We ran rev-vdW-DF2 on Ba4Cl3FAt4 (I-42m, tetragonal) and found that its conventional cell volume (24 atoms) is 853.3 Å³.
When PtCu (Pmmn) is calculated with MEAM (force field) (remark: doubtful: it relaxed to a cell whose proportions differ from the given one's by over 8%), the unit cell volume (Z = 2) is 55.01 Å³ and the volume per atom is 13.75 Å³.
We ran DFT-r2SCAN on calcium titanium oxide (CaTi3O7) (Pnma, orthorhombic) and found that its conventional cell volume is 583.4 Å³, its number of atoms in the cell is 44 and its volume per atom is 13.26 Å³.
We ran revTPSS on B2 GaNi (Pm-3m, cubic) and found that its volume of the conventional unit cell (2 atoms) is 23.60 Å³ and its volume per atom is 11.80 Å³.
When lithium iron fluoride (Li4FeF7) (F-43m, cubic) is calculated with DFT-PBEsol, the unit-cell volume is 592.6 Å³, the number of formula units Z is 4 and the volume per atom is 12.35 Å³.
We ran revPBE on wolframite indium niobate and found that its volume of the conventional unit cell (12 atoms) is 152.3 Å³.
When Ga2InCd3Sb3S3 (Cm, monoclinic) is calculated with DFT-r2SCAN, the volume of the unit cell (Z = 2) is 676.6 Å³ and the volume per atom is 28.19 Å³.
When antiperovskite Sr3NSb (Pm-3m, cubic) is calculated with DFT-PBEsol, the volume of the unit cell is 135.1 Å³ and the number of formula units Z is 1.
We ran MACE-MPA-0 (machine-learned potential) on NbTa6W2 (Immm) and found that its cell volume (Z = 2) is 319.2 Å³.
We ran r²SCAN+rVV10 on KRb2OBr (P4/mmm, tetragonal) and found that its conventional cell volume is 152.3 Å³ and its number of formula units Z is 1.
When AlB5As6 (Pm) is calculated with GFN1-xTB (tight binding), the unit-cell volume is 172.7 Å³ and the number of atoms in the cell is 12.
When CaPt2InSn intermetallic (P21/m, monoclinic) is calculated with DFT-r2SCAN, the volume of the unit cell is 225.3 Å³ and the number of atoms in the cell is 10.
When Ni2GeSe3 (P-3m1, trigonal) is calculated with r²SCAN+rVV10, the volume of the conventional unit cell (Z = 2) is 209.8 Å³.
When Ba2MgHgO4 (P4/mmm) is calculated with r²SCAN+rVV10, the volume of the unit cell is 144.2 Å³, the number of formula units Z is 1 and the volume per atom is 18.02 Å³.
We ran DFT-r2SCAN on silver scandium titanium sulfide (Ag3Sc3TiS8) (R-3m, rhombohedral) and found that its unit cell volume (hexagonal axes) is 910.4 Å³ and its number of formula units Z is 3.
When rock-salt magnesium selenide is calculated with DFT-r2SCAN, the conventional cell volume (8 atoms) is 163.8 Å³.
We ran MACE-MPA-0 (machine-learned potential) on Eu3LuHg2Cd2 intermetallic (P-4m2, tetragonal) and found that its unit-cell volume is 230.0 Å³ and its number of atoms in the cell is 8.
When CaPt2AlSn intermetallic (P4/nmm, tetragonal) is calculated with DFT-PBEsol, the cell volume is 199.1 Å³ and the number of atoms in the cell is 10.
We ran PET-OMat-S (machine-learned potential) on potassium magnesium antimonide (KMgSb) (P4/nmm, tetragonal) and found that its volume of the conventional unit cell (Z = 2) is 195.7 Å³.
We ran HSE06+D3 on bismuth oxide (P4/nmm, tetragonal) and found that its unit cell volume is 159.8 Å³ and its number of atoms in the cell is 10.
We ran PET-MAD-S 1.6 (machine-learned potential) on anti-CdI2-type tantalum hemicarbide and found that its unit cell volume is 41.48 Å³ and its number of atoms in the cell is 3.
When hcp Ni (P63/mmc) is calculated with PET-OMat-S (machine-learned potential), the volume of the conventional unit cell (2 atoms) is 21.63 Å³ and the volume per atom is 10.81 Å³.
When SnZnMgGeO6 (R3, rhombohedral) is calculated with SevenNet-0 (machine-learned potential), the cell volume (hexagonal axes) is 331.6 Å³ and the number of atoms in the cell is 30.
We ran DFT-PBE on yttrium titanium aluminum oxide (Y3Ti2AlO9) (P-3m1, trigonal) and found that its cell volume V (Z = 1) is 169.6 Å³ and its volume per atom is 11.31 Å³.
We ran SevenNet-0 (machine-learned potential) on Ca3NP (Pm-3m) and found that its unit cell volume is 104.3 Å³, its number of atoms in the cell is 5 and its volume per atom is 20.87 Å³.
When zinc beryllium sulfide (Zn3BeS4) (I-42m, tetragonal) is calculated with r²SCAN+rVV10, the unit-cell volume is 287.4 Å³ and the number of formula units Z is 2.
We ran DFT-PBEsol on magnesium beryllium cadmium sulfide (Mg2BeCdS4) (R3m, rhombohedral) and found that its unit cell volume (hexagonal axes, Z = 6) is 1003 Å³ and its volume per atom is 20.89 Å³.
We ran r²SCAN+rVV10 on magnesium cadmium sulfide (Mg4CdS5) (C2/m, monoclinic) and found that its unit-cell volume is 359.2 Å³ and its number of formula units Z is 2.
We ran r²SCAN+rVV10 on C36H12F4N4 (P-1, triclinic) and found that its volume of the conventional unit cell (Z = 1) is 597.0 Å³ and its volume per atom is 10.66 Å³.
When CuGaF4 (P21/c) is calculated with r²SCAN+D4, the cell volume is 155.3 Å³ and the number of atoms in the cell is 12.
We ran MACE-MPA-0+D3(BJ) (machine-learned potential) on fluorite-type silica (Fm-3m, cubic) and found that its cell volume is 94.10 Å³ and its number of atoms in the cell is 12.
When H2HgNCl (Pmma, orthorhombic) is calculated with rVV10, the unit cell volume (10 atoms) is 154.2 Å³.